We ran DFT (PBE) on Ni₂Ir₂Be₃B in Cmmm and found that its ρ_calc is 11.45 g/cc, its E_compound − E_competing phases is 45 meV/atom and its E_coh is 5.66 eV/atom.